Computed values

r²SCAN run on BaAlP2O8 (P-3m1) finished: average volume per atom = 13.5 Å³/atom
r²SCAN run on IrNb14Ti (Cmmm) finished: average volume per atom = 17.6 Å³/atom
r²SCAN run on ordered K0.5Na1.5ZnGe (Pm) finished: average volume per atom = 25.1 Å³/atom
r²SCAN run on SnGa7 (Fm-3m) finished: average volume per atom = 19.3 Å³/atom